Simulation summary

Calculations on hexagonal GeSb4Te7 in P-3m1 with r²SCAN+SOC (remark: The undoped crystal's own electrons and holes change the coefficient by 10 μV/K or more up to 10¹⁸ per cm³ at 300 K, up to 10¹⁹ at 600 K and up to 10²⁰ at 900 K, and the second set's often at heavier doping and lower temperature too. Those values hang on the gap, and on giving electrons and holes the same relaxation time. r2SCAN usually makes a gap too narrow. HSE06 gives these bands a gap of 0.10 eV) yield an intrinsic electrical conductivity divided by the relaxation time at 600 K of 1.5 ×10¹⁸ per Ω m s and an intrinsic electrical conductivity divided by the relaxation time at 900 K of 3.7 ×10¹⁸ per Ω m s.
Calculations on Sb$_{2}$OTe$_{2}$ in C2/m with HSE06+SOC yield an intrinsic conductivity per unit relaxation time (σ/τ) along the best-conducting principal axis at T = 300 K of 0.013 ×10¹⁸ per Ω m s, an intrinsic conductivity per unit relaxation time (σ/τ) along the best-conducting principal axis at T = 600 K of 1.1 ×10¹⁸ per Ω m s, an intrinsic conductivity per unit relaxation time (σ/τ) along the best-conducting principal axis at T = 900 K of 5.7 ×10¹⁸ per Ω m s, an intrinsic conductivity per relaxation time σ/τ at 300 K along the second most conductive axis of 0.0044 ×10¹⁸ per Ω m s, an intrinsic conductivity per relaxation time σ/τ at 600 K along the second most conductive axis of 0.32 ×10¹⁸ per Ω m s and an intrinsic conductivity per relaxation time σ/τ at 900 K along the second most conductive axis of 1.4 ×10¹⁸ per Ω m s.
Calculations on SrErCuS3 in Cmcm with r²SCAN+SOC yield an a-axis electrical conductivity per relaxation time σ/τ of the undoped material at 900 K of 0.00071 ×10¹⁸ per Ω m s, an intrinsic electrical conductivity in the b direction divided by the relaxation time at 900 K of 0.00028 ×10¹⁸ per Ω m s and an intrinsic electrical conductivity in the c direction divided by the relaxation time at 900 K of 0.00029 ×10¹⁸ per Ω m s.